Computed values

Crystal & Space group & Functional & Result \\
\hline
Cr1 Ga1 Nb1 & Amm2 & r²SCAN & ρλ along the worst axis 40.7 ×10⁻¹⁶ Ω m² \\
Zr2Be2Al & P4/mbm & r²SCAN & ρλ along the worst axis 16.8 ×10⁻¹⁶ Ω m² \\
As4 P1 Se3 Y8 & R-3m & r²SCAN & ρλ along the worst axis 20.9 ×10⁻¹⁶ Ω m² \\
As1 N2 Pa2 & P-3m1 & r²SCAN & ρλ along the worst axis 114 ×10⁻¹⁶ Ω m²; current spin polarization 47 % \\
MoRuRhIr & Pmmm & r²SCAN & ρλ along the worst axis 9.24 ×10⁻¹⁶ Ω m² \\
Hf1 La2 P4 Sc1 & P2/m & r²SCAN & ρλ along the worst axis 26.4 ×10⁻¹⁶ Ω m² \\
C3 Hf1 Ti2 & P-3m1 & r²SCAN & ρλ along the worst axis 25.2 ×10⁻¹⁶ Ω m² \\
Au1 K4 O1 Rb2 & P1 & r²SCAN & ρλ along the worst axis 70.5 ×10⁻¹⁶ Ω m² \\
Co2 Pt1 & C2/m & r²SCAN & ρλ along the worst axis 10.4 ×10⁻¹⁶ Ω m²; current spin polarization 57 % \\
Tl6RuO6 & R-3 & r²SCAN & ρλ along the worst axis 77.8 ×10⁻¹⁶ Ω m²; current spin polarization 100 % \\
Cu1 Nb1 Si1 & I4/mmm & r²SCAN & ρλ along the worst axis 32.4 ×10⁻¹⁶ Ω m² \\
Rh1 Se1 & R3m & r²SCAN & ρλ along the worst axis 30.6 ×10⁻¹⁶ Ω m² \\
Ag5 Zn4 & I4/mmm & r²SCAN & ρλ along the worst axis 9.91 ×10⁻¹⁶ Ω m² \\
Ag4 Ca5 Zn1 & P4/mmm & r²SCAN & ρλ along the worst axis 11.7 ×10⁻¹⁶ Ω m² \\
SrAgZnSn2 & I-4m2 & r²SCAN & ρλ along the worst axis 30.7 ×10⁻¹⁶ Ω m² \\
Mo2 Nb3 Ru1 & P4/mmm & r²SCAN & ρλ along the worst axis 11.4 ×10⁻¹⁶ Ω m² \\
Sc5Te & P4/mmm & r²SCAN & ρλ along the worst axis 51.0 ×10⁻¹⁶ Ω m²; current spin polarization 13 % \\
La2 Mg1 P3 Pd4 & P-4m2 & r²SCAN & ρλ along the worst axis 30.3 ×10⁻¹⁶ Ω m² \\
Pd2 Pt1 Sn4 & R-3m & r²SCAN & ρλ along the worst axis 22.5 ×10⁻¹⁶ Ω m² \\
La3Mg4Ni4 & Immm & r²SCAN & ρλ along the worst axis 25.1 ×10⁻¹⁶ Ω m² \\
Dy1 Ge2 Pt1 & Immm & r²SCAN & ρλ along the worst axis 44.8 ×10⁻¹⁶ Ω m² \\
Ti2NbIn & Cmcm & r²SCAN & ρλ along the worst axis 19.2 ×10⁻¹⁶ Ω m² \\
MnNpO4 & Cmmm & r²SCAN+U & ρλ along the worst axis 130 ×10⁻¹⁶ Ω m²; current spin polarization 100 % \\
ruthenium monosilicide & C2/m & r²SCAN & ρλ along the worst axis 13.8 ×10⁻¹⁶ Ω m² \\
indium(I) fluoride & P4/nmm & r²SCAN+rVV10 & ρλ along the worst axis 82.4 ×10⁻¹⁶ Ω m² \\
Cu1 Rh1 Sr2 & Amm2 & r²SCAN & ρλ along the worst axis 66.6 ×10⁻¹⁶ Ω m² \\
Y2CrTcSi2C & Cm & r²SCAN & ρλ along the worst axis 67.4 ×10⁻¹⁶ Ω m² \\
CuGa2Al6 & Immm & r²SCAN & ρλ along the worst axis 14.0 ×10⁻¹⁶ Ω m² \\
Ni2 Pt1 Rh1 Si2 & P4mm & r²SCAN & ρλ along the worst axis 16.1 ×10⁻¹⁶ Ω m² \\
Ba1 P2 Sc2 & I4/mmm & r²SCAN+rVV10 & ρλ along the worst axis 102 ×10⁻¹⁶ Ω m² \\
Cu2 Ga1 Ru1 & P4/mmm & r²SCAN & ρλ along the worst axis 14.7 ×10⁻¹⁶ Ω m²; current spin polarization 31 % \\
Mo1 Si1 Ta1 & P-62m & r²SCAN & ρλ along the worst axis 44.4 ×10⁻¹⁶ Ω m² \\